Calculated properties

[DFT-r2SCAN] BaSc2F8 (C2/m): per-axis rms displacement of Ba atoms from equilibrium at 298 K = 0.081 angstrom, per-axis rms displacement of Sc atoms from equilibrium at 298 K = 0.072 angstrom, per-axis rms displacement of F atoms from equilibrium at 298 K = 0.097 angstrom
[DFT-r2SCAN] Ca3FeN3 (P6_3/m): per-axis rms displacement of Ca atoms from equilibrium at 298 K = 0.083 angstrom, per-axis rms displacement of Fe atoms from equilibrium at 298 K = 0.070 angstrom, per-axis rms displacement of N atoms from equilibrium at 298 K = 0.086 angstrom
[DFT-r2SCAN] TiCu3 (Pmmn): per-axis rms displacement of Ti atoms from equilibrium at 298 K = 0.075 angstrom, per-axis rms displacement of Cu atoms from equilibrium at 298 K = 0.080 angstrom
[r²SCAN+U] Rb2CrF5 (Pnma): per-axis rms displacement of Rb atoms from equilibrium at 298 K = 0.127 angstrom, per-axis rms displacement of Cr atoms from equilibrium at 298 K = 0.088 angstrom, per-axis rms displacement of F atoms from equilibrium at 298 K = 0.130 angstrom
[DFT-r2SCAN] Bi2TiO5 (Cmc2_1): per-axis rms displacement of Bi atoms from equilibrium at 298 K = 0.092 angstrom, per-axis rms displacement of Ti atoms from equilibrium at 298 K = 0.079 angstrom, per-axis rms displacement of O atoms from equilibrium at 298 K = 0.117 angstrom
[DFT-r2SCAN] Ag3Sb (Pmmn): per-axis rms displacement of Ag atoms from equilibrium at 298 K = 0.135 angstrom, per-axis rms displacement of Sb atoms from equilibrium at 298 K = 0.111 angstrom
[DFT-r2SCAN] LiDySe2 (R-3m): per-axis rms displacement of Li atoms from equilibrium at 298 K = 0.202 angstrom, per-axis rms displacement of Dy atoms from equilibrium at 298 K = 0.094 angstrom, per-axis rms displacement of Se atoms from equilibrium at 298 K = 0.094 angstrom
[DFT-r2SCAN] L12 trinickel silicide: per-axis rms displacement of Ni atoms from equilibrium at 298 K = 0.067 angstrom, per-axis rms displacement of Si atoms from equilibrium at 298 K = 0.069 angstrom